Computed values

Cd5BeS4Se2 [Pmm2] / GGA-PBEsol / hole mass (harmonic mean over directions): 0.287 m_e / shear modulus (Hill average): 19.89 GPa / Young's modulus (Hill average): 53.80 GPa / Poisson's ratio (Hill average): 0.352 / longitudinal speed of sound in a polycrystal: 4.177 km/s
ordered MgS₀.₄Se₀.₆ [Imm2] / SOGGA / hole mass (harmonic mean over directions): 0.883 m_e
MgCd₂Te₃ [C2], +4.5% shear strain between [100] and [010] / GGA-PBEsol (remark: doubtful) / hole mass (harmonic mean over directions): 0.374 m_e
C₂₀H₂₈O₄ [P1̄] / HSE06+D3 (remark: doubtful) / hole mass (harmonic mean over directions): 5.243 m_e
Sc₂InYN₄ [R3̄m] / GGA-PBEsol / hole mass (harmonic mean over directions): 0.402 m_e / shear modulus (Hill average): 119.8 GPa / Young's modulus (Hill average): 297.5 GPa / elastic constant C11: 371.9 GPa / elastic constant C12: 109.5 GPa
Al₂Ti₂O₇ [C2/c] / TPSS (remark: doubtful) / hole mass (harmonic mean over directions): 2.782 m_e
AgAlSSe [Cc] / r²SCAN / hole mass (harmonic mean over directions): 0.626 m_e / shear modulus (Hill average): 19.20 GPa / Young's modulus (Hill average): 52.33 GPa / Poisson's ratio (Hill average): 0.363 / longitudinal speed of sound in a polycrystal: 4.461 km/s / transverse speed of sound in a polycrystal: 2.070 km/s
BaCaSn₃O₈ [Cm] / LDA / hole mass (harmonic mean over directions): 2.659 m_e
Nb₂Ir₂GaBi [I4̄2d] / HSE (remark: doubtful) / hole mass (harmonic mean over directions): 0.527 m_e
InAl₅As₃P₃ [P3m1], -2.25% uniaxial strain along [11-20], other dimensions held / r²SCAN / hole mass (harmonic mean over directions): 0.321 m_e / energy relative to the unstrained cell: 5.420 meV/atom / uniaxial stress, positive in tension: -3.475 GPa
K₄Ag₃AuZr₂S₈ [C2], -0.8% uniaxial strain along [001] / r²SCAN (remark: doubtful) / hole mass (harmonic mean over directions): 0.801 m_e
LaYGeN₂O₂ [P3m1] / r²SCAN / hole mass (harmonic mean over directions): 1.700 m_e
SrHfS3 [I4/mcm] / GGA-PBEsol (remark: doubtful) / hole mass (harmonic mean over directions): 0.305 m_e
K₂CaCdBi₂ [P4̄m2] / r²SCAN (remark: doubtful) / hole mass (harmonic mean over directions): 0.212 m_e
Mg₅ZnSe₆ [Cm] / r²SCAN / hole mass (harmonic mean over directions): 0.552 m_e / highest zone-centre vibration of the computed cell: 323.2 cm⁻¹ / energy of mixing from MgSe and ZnSe in the R3m structure: 8.395 meV/atom
ScAsS₃ [R3c] / GGA-PBEsol / hole mass (harmonic mean over directions): 1.259 m_e / shear modulus (Hill average): 16.77 GPa / Young's modulus (Hill average): 40.93 GPa / elastic constant C11: 51.05 GPa / elastic constant C12: 20.14 GPa
MgPb3O4 [P-43m] / GGA-PBEsol / hole mass (harmonic mean over directions): 1.006 m_e
Li₃CrH₆ [C2/m] / GGA-PBEsol (remark: doubtful) / hole mass (harmonic mean over directions): 5.318 m_e
ordered AlAs₀.₅Sb₀.₅ [P3m1] / TM / hole mass (harmonic mean over directions): 0.269 m_e
NaAu₃HfTe₄ [P4̄3m], +2.4% biaxial strain in the (001) plane / r²SCAN / hole mass (harmonic mean over directions): 0.341 m_e / energy relative to the unstrained cell: 5.138 meV/atom / mean in-plane stress, positive in tension: 1.115 GPa
ordered TaTe₄I₀.₅Cl₀.₅ [C2] / rev-vdW-DF2 / hole mass (harmonic mean over directions): 0.575 m_e
LaTaO₄ [I4₁/amd] / vdW-DF-cx (remark: doubtful) / hole mass (harmonic mean over directions): 1.587 m_e
ordered Sr₀.₇₅Ca₀.₂₅CdO₂ [Pm], on the lattice of Sr3CaZn4O8 / r²SCAN / hole mass (harmonic mean over directions): 1.384 m_e
C₁₄H₂₂CuN₄ [P1̄], at 0.5 GPa / HSE06+D3(BJ) (remark: doubtful: the cell isn't fully relaxed) / hole mass (harmonic mean over directions): 8.601 m_e / largest spin moment on one atom: 0.688 μB